Calculated properties

SrNiCuGa (No. 160) / HSE06 / unit cell volume (hexagonal axes): 244.0 Å³ / number of formula units Z: 3
ZrNbN2 (No. 57) / r²SCAN / cell volume: 181.1 Å³ / number of atoms in the cell: 16
NiTh2SnF4 (No. 160) / HSE06 / cell volume V (hexagonal axes, Z = 3): 381.8 Å³
ordered Zr0.5Ti0.5O2 (No. 26) / PET-OMAD-S (machine-learned potential) / unit-cell volume (12 atoms): 221.1 Å³
hcp Sc (P63/mmc) / BEEF-vdW / cell volume (2 atoms): 49.24 Å³
LiEu2Si3 (No. 12) / r²SCAN / volume of the conventional unit cell: 520.1 Å³ / number of formula units Z: 4
VAsSiO (Pmma) / SOGGA11 / volume of the conventional unit cell (8 atoms): 112.4 Å³
NaBaHgAs (No. 216) / HSE06 / unit cell volume (16 atoms): 470.0 Å³ / volume per atom: 29.37 Å³
SrAs2S4 (P1) / r²SCAN / unit-cell volume (7 atoms): 184.3 Å³
TiSnO4 (No. 119) / r²SCAN / unit cell volume: 151.3 Å³ / number of atoms in the cell: 12 / volume per atom: 12.61 Å³
almandine (Fe3Al2Si3O12) / revPBE / volume of the unit cell (Z = 8): 1611 Å³ / volume per atom: 10.07 Å³
SrV3Si2 (P4/mmm) / r²SCAN / unit cell volume (Z = 1): 99.60 Å³ / volume per atom: 16.60 Å³
Zn2SnGeAsSb3 (P1) / PBEsol / volume of the unit cell: 224.4 Å³ / number of formula units Z: 1
CsNdS2 (No. 166) / HSE06 / unit cell volume (hexagonal axes, Z = 3): 374.1 Å³ / volume per atom: 31.18 Å³
In4B (No. 166) / r²SCAN / volume of the unit cell (hexagonal axes, Z = 36): 4268 Å³
InPbSi (P63/mmc) / r²SCAN / conventional cell volume (Z = 2): 147.8 Å³
CaVBO4 (No. 37) / PBE+U / cell volume: 802.5 Å³ / number of formula units Z: 8
BaPdCuGa (No. 160) / PET-OMat-S (machine-learned potential) / unit cell volume (hexagonal axes, 12 atoms): 288.0 Å³
ordered Hf0.5Ti0.5S2 (No. 164) / SevenNet-l3i5+D3(BJ) (machine-learned potential) / unit cell volume: 119.4 Å³ / number of atoms in the cell: 6
IrSnAs (Pmn21) / r²SCAN / cell volume (6 atoms): 116.1 Å³
Ba5Ta2Nb2O15 (No. 164) / r²SCAN / unit cell volume (24 atoms): 345.4 Å³
VTi3C4 (No. 139) / LDA / volume of the unit cell: 150.6 Å³ / number of atoms in the cell: 16 / volume per atom: 9.411 Å³
BiSbTe2S (No. 10) / PET-MAD-S 1.6+D3(BJ) (machine-learned potential) / volume of the unit cell (Z = 2): 307.3 Å³
PdAg3Au4 (No. 139) / r²SCAN / volume of the conventional unit cell (16 atoms): 272.6 Å³